First-principles data

marcasite-type FeSe2 (Pnnm) by HSEsol → spin moment of Fe 0.00 μB